Calculated properties

r2SCAN meta-GGA gives the (100) surface plane of Gd2Te3 in Pnma an E_surf of 0.45 J m-2.
r²SCAN+D4 predicts that the (10-1) surface of AgTa2F12 in P-1 has an E_surf of 0.19 J m-2.
r²SCAN+rVV10 gives the (10-13) surface of Dy in P63/mmc an E_surf of 1.22 J m-2.
r2SCAN meta-GGA predicts that the (11-21) surface plane of Hf6IrSb2 in P-62m has an E_surf of 1.71 J m-2.
r²SCAN+rVV10 gives the (100) surface plane of Cl7Nb3Se5 in P21/m (2 Cl termination above Se, Nb and Se2Cl) an E_surf of 0.17 J m-2.
HSE06 hybrid DFT predicts that the (100) surface of Y2RhNiAl in Imm2 (8.2 Å film) (remark: doubtful: it includes the strain energy of another functional's geometry) has an E_surf of 1.46 J m-2.
r²SCAN+SOC predicts that the (110) surface plane of LaPd2Sc in P4/mmm (7.2 Å film) has an E_surf of 0.93 J m-2.
r2SCAN meta-GGA gives the (101) surface of La3NS3 in Pnma (ending in S (out of LaS2) over LaS (out of LaS2) and La) an E_surf of 0.60 J m-2.